Computed values

[r²SCAN + spin-orbit coupling] tetragonal Tl2HgGeTe4 in I-42m, hole-type charge carriers (remark: The undoped crystal's own electrons and holes change the coefficient by 10 μV/K or more up to 10¹⁹ per cm³ at 300 K, up to 10²⁰ at 600 K and up to 10²⁰ at 900 K, and the second set's often at heavier doping and lower temperature too. Those values, of which some even have their sign reversed, hang on the gap, and on giving electrons and holes the same relaxation time. r2SCAN usually makes a gap too narrow. HSE06 gives these bands a gap of 0.32 eV): maximum PF/τ at 300 K with a Seebeck coefficient of at least 100 μV/K in magnitude = 3.5 ×10¹⁰ W/(m K² s), maximum PF/τ at 600 K with a Seebeck coefficient of at least 100 μV/K in magnitude = 8.2 ×10¹⁰ W/(m K² s)
[r²SCAN + spin-orbit coupling] BiCuOS in P4/nmm, electrons (remark: The undoped crystal's own electrons and holes change the coefficient by 10 μV/K or more up to 10¹⁹ per cm³ at 600 K and up to 10¹⁹ at 900 K, and the second set's often at heavier doping and lower temperature too. Those values hang on the gap, and on giving electrons and holes the same relaxation time. r2SCAN usually makes a gap too narrow. HSE06 gives these bands a gap of 0.97 eV): maximum power factor divided by relaxation time at 300 K = 8.1 ×10¹⁰ W/(m K² s), maximum power factor divided by relaxation time at 600 K = 28 ×10¹⁰ W/(m K² s), maximum power factor divided by relaxation time at 900 K = 50 ×10¹⁰ W/(m K² s)
[r²SCAN + spin-orbit coupling] monoclinic PtSnSe4 in C2/m, electrons as charge carriers (remark: The undoped crystal's own electrons and holes change the coefficient by 10 μV/K or more up to 10¹⁸ per cm³ at 600 K and up to 10¹⁹ at 900 K, and the second set's often at heavier doping and lower temperature too. Those values hang on the gap, and on giving electrons and holes the same relaxation time. r2SCAN usually makes a gap too narrow. HSE06 gives these bands a gap of 0.99 eV): maximum PF/τ at 300 K with a Seebeck coefficient of at least 100 μV/K in magnitude = 28 ×10¹⁰ W/(m K² s)
[r²SCAN + spin-orbit coupling] marcasite-type FeSe2, hole-type charge carriers (remark: The undoped crystal's own electrons and holes change the coefficient by 10 μV/K or more up to 10¹⁸ per cm³ at 600 K and up to 10¹⁹ at 900 K, and the second set's often at heavier doping and lower temperature too. Those values hang on the gap, and on giving electrons and holes the same relaxation time. r2SCAN usually makes a gap too narrow): maximum power factor divided by relaxation time at 300 K = 11 ×10¹⁰ W/(m K² s), maximum power factor divided by relaxation time at 600 K = 37 ×10¹⁰ W/(m K² s), maximum power factor divided by relaxation time at 900 K = 58 ×10¹⁰ W/(m K² s)
[HSE06 + spin-orbit coupling] tetragonal YAgCr2O8 in I-4, electrons as charge carriers: maximum power factor divided by relaxation time at 300 K = 7.4 ×10¹⁰ W/(m K² s), maximum power factor divided by relaxation time at 600 K = 16 ×10¹⁰ W/(m K² s), maximum power factor divided by relaxation time at 900 K = 23 ×10¹⁰ W/(m K² s)
[HSE06 + spin-orbit coupling] Ge5TeSe4 in C2/m, holes: maximum power factor divided by relaxation time at 300 K = 23 ×10¹⁰ W/(m K² s), maximum power factor divided by relaxation time at 600 K = 74 ×10¹⁰ W/(m K² s), maximum power factor divided by relaxation time at 900 K = 120 ×10¹⁰ W/(m K² s)
[HSE06 + spin-orbit coupling] CuAuSe4 in P21/m, electrons: maximum PF/τ at 900 K with a Seebeck coefficient of at least 100 μV/K in magnitude = 26 ×10¹⁰ W/(m K² s)
[r²SCAN + spin-orbit coupling] monoclinic Sr2LuNbO6 in P21/c, electrons as charge carriers: maximum power factor divided by relaxation time at 300 K = 25 ×10¹⁰ W/(m K² s), maximum power factor divided by relaxation time at 600 K = 54 ×10¹⁰ W/(m K² s), maximum power factor divided by relaxation time at 900 K = 75 ×10¹⁰ W/(m K² s)
[HSE06 + spin-orbit coupling] tetragonal CaTi4O9 in P4/n, electrons as charge carriers: maximum power factor divided by relaxation time at 300 K = 12 ×10¹⁰ W/(m K² s), maximum power factor divided by relaxation time at 600 K = 23 ×10¹⁰ W/(m K² s), maximum power factor divided by relaxation time at 900 K = 31 ×10¹⁰ W/(m K² s)
[HSE06 + spin-orbit coupling] MgHgSi2As4 in I-4, holes: maximum power factor divided by relaxation time at 300 K = 20 ×10¹⁰ W/(m K² s), maximum power factor divided by relaxation time at 600 K = 48 ×10¹⁰ W/(m K² s), maximum power factor divided by relaxation time at 900 K = 65 ×10¹⁰ W/(m K² s)
[HSE06 + spin-orbit coupling] monoclinic NaAlP2O7 in P21/c, hole-type charge carriers: maximum power factor divided by relaxation time at 300 K = 8.3 ×10¹⁰ W/(m K² s)
[HSE06 + spin-orbit coupling] chalcopyrite MgSnP2, hole-type charge carriers: maximum power factor divided by relaxation time at 300 K = 15 ×10¹⁰ W/(m K² s), maximum power factor divided by relaxation time at 600 K = 46 ×10¹⁰ W/(m K² s), maximum power factor divided by relaxation time at 900 K = 74 ×10¹⁰ W/(m K² s)
[HSE06 + spin-orbit coupling] tetragonal AgZn2GaS4 in I-42m, hole-type charge carriers: maximum power factor divided by relaxation time at 300 K = 20 ×10¹⁰ W/(m K² s), maximum power factor divided by relaxation time at 600 K = 47 ×10¹⁰ W/(m K² s), maximum power factor divided by relaxation time at 900 K = 64 ×10¹⁰ W/(m K² s)
[HSE06 + spin-orbit coupling] tetragonal AgBiMo2O8 in I-4, hole-type charge carriers (remark: The holes are so heavy that they may hop rather than move in bands, which the calculation assumes): maximum power factor divided by relaxation time at 300 K = 8.8 ×10¹⁰ W/(m K² s), maximum power factor divided by relaxation time at 600 K = 12 ×10¹⁰ W/(m K² s), maximum power factor divided by relaxation time at 900 K = 13 ×10¹⁰ W/(m K² s)
[r²SCAN + spin-orbit coupling] benitoite-type BaSnSi3O9, hole-type charge carriers: maximum power factor divided by relaxation time at 300 K = 11 ×10¹⁰ W/(m K² s), maximum power factor divided by relaxation time at 600 K = 19 ×10¹⁰ W/(m K² s), maximum power factor divided by relaxation time at 900 K = 22 ×10¹⁰ W/(m K² s)
[HSE06 + spin-orbit coupling] monoclinic AgAuTeSe3 in P21/m, electrons as charge carriers: maximum power factor divided by relaxation time at 300 K = 8.8 ×10¹⁰ W/(m K² s), maximum power factor divided by relaxation time at 600 K = 26 ×10¹⁰ W/(m K² s), maximum power factor divided by relaxation time at 900 K = 42 ×10¹⁰ W/(m K² s)
[HSE06 + spin-orbit coupling] orthorhombic Zn3O(SO4)2 in Cmcm, electrons as charge carriers: maximum power factor divided by relaxation time at 300 K = 2.8 ×10¹⁰ W/(m K² s), maximum power factor divided by relaxation time at 600 K = 7.8 ×10¹⁰ W/(m K² s), maximum power factor divided by relaxation time at 900 K = 14 ×10¹⁰ W/(m K² s)
[r²SCAN + spin-orbit coupling] monoclinic Ca2HfZrN4 in P2/m, hole-type charge carriers (remark: The undoped crystal's own electrons and holes change the coefficient by 10 μV/K or more up to 10¹⁸ per cm³ at 900 K, and the second set's often at heavier doping and lower temperature too. Those values hang on the gap, and on giving electrons and holes the same relaxation time. r2SCAN usually makes a gap too narrow. HSE06 gives these bands a gap of 1.37 eV): maximum PF/τ at 600 K with a Seebeck coefficient of at least 100 μV/K in magnitude = 18 ×10¹⁰ W/(m K² s)
[r²SCAN + spin-orbit coupling] Ba3(PO4)2 in R-3m, holes: maximum power factor divided by relaxation time at 300 K = 13 ×10¹⁰ W/(m K² s), maximum power factor divided by relaxation time at 600 K = 20 ×10¹⁰ W/(m K² s), maximum power factor divided by relaxation time at 900 K = 20 ×10¹⁰ W/(m K² s)
[HSE06 + spin-orbit coupling] Sr3LaTa3O12 in R3m, electrons: maximum PF/τ at 300 K with a Seebeck coefficient of at least 100 μV/K in magnitude = 8.9 ×10¹⁰ W/(m K² s)
[HSE06 + spin-orbit coupling] cubic Tl2TeCl6 in Fm-3m, hole-type charge carriers: maximum power factor divided by relaxation time at 300 K = 21 ×10¹⁰ W/(m K² s), maximum power factor divided by relaxation time at 600 K = 30 ×10¹⁰ W/(m K² s), maximum power factor divided by relaxation time at 900 K = 34 ×10¹⁰ W/(m K² s)
[HSE06 + spin-orbit coupling] orthorhombic BaSrTa2O7 in Immm, hole-type charge carriers: maximum power factor divided by relaxation time at 300 K = 9.3 ×10¹⁰ W/(m K² s), maximum power factor divided by relaxation time at 600 K = 17 ×10¹⁰ W/(m K² s), maximum power factor divided by relaxation time at 900 K = 25 ×10¹⁰ W/(m K² s)
[r²SCAN + spin-orbit coupling] beta-Ge3N4 in P63/m, hole-type charge carriers: maximum power factor divided by relaxation time at 300 K = 15 ×10¹⁰ W/(m K² s), maximum power factor divided by relaxation time at 600 K = 30 ×10¹⁰ W/(m K² s), maximum power factor divided by relaxation time at 900 K = 39 ×10¹⁰ W/(m K² s)
[r²SCAN + spin-orbit coupling] c-Zr3N4 in I-43d, electrons (remark: The undoped crystal's own electrons and holes change the coefficient by 10 μV/K or more up to 10¹⁸ per cm³ at 900 K, and the second set's often at heavier doping and lower temperature too. Those values hang on the gap, and on giving electrons and holes the same relaxation time. r2SCAN usually makes a gap too narrow. HSE06 gives these bands a gap of 1.53 eV): maximum power factor divided by relaxation time at 300 K = 5.2 ×10¹⁰ W/(m K² s), maximum power factor divided by relaxation time at 600 K = 14 ×10¹⁰ W/(m K² s), maximum power factor divided by relaxation time at 900 K = 26 ×10¹⁰ W/(m K² s)
[HSE06 + spin-orbit coupling] orthorhombic AgInTeS4 in Imma, electrons as charge carriers: maximum power factor divided by relaxation time at 300 K = 5.2 ×10¹⁰ W/(m K² s), maximum power factor divided by relaxation time at 600 K = 15 ×10¹⁰ W/(m K² s), maximum power factor divided by relaxation time at 900 K = 25 ×10¹⁰ W/(m K² s)
[HSE06 + spin-orbit coupling] monoclinic Ba2CaWO6 in C2/m, hole-type charge carriers: maximum power factor divided by relaxation time at 300 K = 34 ×10¹⁰ W/(m K² s), maximum power factor divided by relaxation time at 600 K = 49 ×10¹⁰ W/(m K² s), maximum power factor divided by relaxation time at 900 K = 53 ×10¹⁰ W/(m K² s)
[r²SCAN + spin-orbit coupling] α-MoSi2 in I4/mmm, hole-type charge carriers (remark: The undoped crystal's own electrons and holes change the coefficient by 10 μV/K or more up to 10²¹ per cm³ at 300 K, up to 10²¹ at 600 K and up to 10²¹ at 900 K, and the second set's often at heavier doping and lower temperature too. Those values hang on the overlap, and on giving electrons and holes the same relaxation time. HSE06 gives these bands no gap): maximum power factor divided by relaxation time at 300 K = 0.012 ×10¹⁰ W/(m K² s), maximum power factor divided by relaxation time at 600 K = 0.17 ×10¹⁰ W/(m K² s), maximum power factor divided by relaxation time at 900 K = 1.0 ×10¹⁰ W/(m K² s)
[r²SCAN + spin-orbit coupling] SrZnOTe in P63mc, electrons: maximum power factor divided by relaxation time at 300 K = 22 ×10¹⁰ W/(m K² s), maximum power factor divided by relaxation time at 600 K = 59 ×10¹⁰ W/(m K² s), maximum power factor divided by relaxation time at 900 K = 91 ×10¹⁰ W/(m K² s)
[HSE06 + spin-orbit coupling] KNaS2O7 in P-1, electrons: maximum power factor divided by relaxation time at 300 K = 3.1 ×10¹⁰ W/(m K² s), maximum power factor divided by relaxation time at 600 K = 8.7 ×10¹⁰ W/(m K² s), maximum power factor divided by relaxation time at 900 K = 16 ×10¹⁰ W/(m K² s)
[r²SCAN + spin-orbit coupling] triclinic CeHf7O16 in P-1, electrons as charge carriers (remark: The electrons are so heavy that they may hop rather than move in bands, which the calculation assumes): maximum power factor divided by relaxation time at 300 K = 0.15 ×10¹⁰ W/(m K² s), maximum power factor divided by relaxation time at 600 K = 0.087 ×10¹⁰ W/(m K² s), maximum power factor divided by relaxation time at 900 K = 0.067 ×10¹⁰ W/(m K² s)
[r²SCAN + spin-orbit coupling] Zn2GeSiAs4 in I-42m, holes (remark: The undoped crystal's own electrons and holes change the coefficient by 10 μV/K or more up to 10¹⁹ per cm³ at 300 K, up to 10²⁰ at 600 K and up to 10²⁰ at 900 K, and the second set's often at heavier doping and lower temperature too. Those values, of which some even have their sign reversed, hang on the overlap, and on giving electrons and holes the same relaxation time. r2SCAN can close a real gap. HSE06 gives these bands a gap of 0.35 eV): maximum power factor divided by relaxation time at 300 K = 8.3 ×10¹⁰ W/(m K² s), maximum power factor divided by relaxation time at 600 K = 34 ×10¹⁰ W/(m K² s), maximum power factor divided by relaxation time at 900 K = 70 ×10¹⁰ W/(m K² s)
[HSE06 + spin-orbit coupling] cubic Mg4B6O13 in I-43m, electrons as charge carriers: maximum power factor divided by relaxation time at 300 K = 3.2 ×10¹⁰ W/(m K² s), maximum power factor divided by relaxation time at 600 K = 8.7 ×10¹⁰ W/(m K² s), maximum power factor divided by relaxation time at 900 K = 15 ×10¹⁰ W/(m K² s)